DFT results

Crystal, Symmetry, Theory, Result
NbTe4, P4/mcc, r2SCAN+rVV10, density of states at the Fermi level with spin-orbit coupling 0.31 per eV per atom
BaPtGa3, #107, r2SCAN meta-GGA, density of states at the Fermi level with spin-orbit coupling 0.46 per eV per atom
CsAg2HgF8, P-1, r2SCAN meta-GGA, density of states at the Fermi level with spin-orbit coupling 0.44 per eV per atom
ErCuPb, P63mc, r2SCAN meta-GGA, density of states at the Fermi level with spin-orbit coupling 0.12 per eV per atom
Pd5SbSe, #123, r2SCAN meta-GGA, density of states at the Fermi level with spin-orbit coupling 0.66 per eV per atom
Ag4Sn3Te8, #166, r2SCAN+rVV10, density of states at the Fermi level with spin-orbit coupling 0.38 per eV per atom
Ra3GaO5, #140, r2SCAN meta-GGA, density of states at the Fermi level with spin-orbit coupling 0.57 per eV per atom
Ba3Zn2Sb4, #12, r2SCAN+rVV10, density of states at the Fermi level with spin-orbit coupling 0.09 per eV per atom
CaPdAuBi, #216, r2SCAN meta-GGA, density of states at the Fermi level with spin-orbit coupling 0.25 per eV per atom
PtCd2Ga, #194, r2SCAN meta-GGA, density of states at the Fermi level with spin-orbit coupling 0.19 per eV per atom
LaTe2, #28, r2SCAN+rVV10, density of states at the Fermi level with spin-orbit coupling 0.10 per eV per atom
HfNb2N, #129, r2SCAN meta-GGA, density of states at the Fermi level with spin-orbit coupling 0.56 per eV per atom; binding energy per atom relative to free atoms (SOC included) 6.77 eV/atom
Ag2SbS3, #44, r2SCAN+rVV10, density of states at the Fermi level with spin-orbit coupling 0.24 per eV per atom
PdBiSb, P21/m, r2SCAN+rVV10, density of states at the Fermi level with spin-orbit coupling 0.44 per eV per atom
SrLaPt2, P4/mmm, r2SCAN meta-GGA, density of states at the Fermi level with spin-orbit coupling 0.38 per eV per atom
CaLaPd5Sn2, #123, r2SCAN meta-GGA, density of states at the Fermi level with spin-orbit coupling 0.40 per eV per atom
Ba6RhAg2Au, #14, r2SCAN meta-GGA, density of states at the Fermi level with spin-orbit coupling 0.67 per eV per atom
half-Heusler MnIrSb, -, r2SCAN meta-GGA, density of states at the Fermi level with spin-orbit coupling 0.51 per eV per atom
CuMnGaTe4, #91, r2SCAN+rVV10, density of states at the Fermi level with spin-orbit coupling 0.26 per eV per atom
Cu6AuGe2, P-62m, r2SCAN meta-GGA, density of states at the Fermi level with spin-orbit coupling 0.27 per eV per atom